Calculated properties

[r²SCAN-L] Ti5V2N8 (space group C2/m): crystallographic density D_x = 5.18 g/cc, density of states at the Fermi energy = 0.28 per eV per atom
[optB88-vdW] Nb (niobium metal) (space group Fddd): lowest ω_opt(Γ) (< 0 if imaginary) = 25.20 1/cm